At the r²SCAN with HSE06 band edges level, zinc selenide (001) covered by Sc₂Pt (remark: this method failed its lab check) shows a Schottky barrier Φn of 0.80 eV and a Schottky barrier Φp of 1.49 eV.
According to HSE, trigonal Pb₆IrO [P3̄1m] (remark: without LO-TO splitting) has a maximum zone-center phonon frequency (no LO-TO splitting) of 223 1/cm.
At the r²SCAN level, triclinic PbPd₂Pa₂S₆ [P1̄] shows an electron effective mass me* at 8° to [11̄0] of 1.3 mₑ, an electron effective mass me* at 10° to [110] of 2.9 mₑ and an effective electron mass at 12° to the ab-plane normal of 11 mₑ.
At the phonons at Γ and the response to a field (r²SCAN) level, orthorhombic Cu₂SiSe₂S [Cmc2₁] shows a static permittivity entered in the AMSET transport calculation of 11.0 and a polar phonon effective energy ħω_eff of 38 meV.
At the r²SCAN+rVV10 level, the gallium(010)/B-terminated aluminium diboride-structured titanium diboride (0001) interface shows a work of interfacial separation per unit area of 2.97 J m-2, a contact angle of 0 deg and a metal–substrate distance of 1.97 Å.
At the r²SCAN + spin-orbit coupling level, orthorhombic InS [Pnnm] shows a relaxation-time-normalized electrical conductivity of the undoped crystal at 900 K of 0.00011 ×10¹⁸ per Ω m s.
At the GGA-PBEsol level, triclinic Y₄Lu₂WO₁₂ [P1̄] shows a bulk modulus K of 155 GPa.
At the r²SCAN level, YNiCuSn [F-43m] shows a 5s orbital population per Sn atom (occupied states) of 1.3, an EF-referenced center of mass of the occupied Sn 5s partial DOS of -8.21 eV, a 5p orbital population per Sn atom (occupied states) of 3.2 and an EF-referenced center of mass of the occupied Sn 5p partial DOS of -3.26 eV.